Computed values

r2SCAN+D4 predicts that monoclinic S (elemental sulfur) (C2/m) has a cell volume (16 atoms) of 384.8 Å³.

DFT-PBEsol gives Re2N (P63/mmc) a cell volume of 67.74 Å³, a number of atoms in the cell of 6 and a volume per atom of 11.29 Å³.

r2SCAN+SOC gives hexagonal AuV4SiC2 (P-6m2) a cell volume (8 atoms) of 94.35 Å³ and a volume per atom of 11.79 Å³.

r2SCAN+rVV10 gives trigonal CdAgYP2 (P3m1) a cell volume (5 atoms) of 103.0 Å³.

DFT-PBEsol predicts that tetragonal IrCoTi2As2 (P-4m2) has a cell volume of 93.35 Å³ and a number of formula units Z of 1.

DFT (r2SCAN) predicts that SiGe5N8 (Pm) has a cell volume of 168.2 Å³ and a number of formula units Z of 1.

DFT-PBE predicts that trigonal InHf2S3 (P-3m1) has a cell volume of 132.8 Å³ and a number of formula units Z of 1.

PET-MAD-S 1.6 (machine-learned potential) predicts that Ge3Si7 (Imm2) has a cell volume of 417.9 Å³ and a number of formula units Z of 2.

DFT-PBE predicts that BaPbHfZrO6 (Pmmm) has a cell volume (Z = 1) of 147.5 Å³.

DFT-PBEsol gives orthorhombic Al2Zn3Ge3N8 (Cmm2) a cell volume of 361.3 Å³, a number of formula units Z of 2 and a volume per atom of 11.29 Å³.

PET-OMAD-S (machine-learned potential) predicts that K4HBr3 (Pm-3m) has a cell volume (8 atoms) of 267.4 Å³.

PET-OMAD-S (machine-learned potential) predicts that InGa5NP4As (R3) has a cell volume (hexagonal axes, 36 atoms) of 704.5 Å³.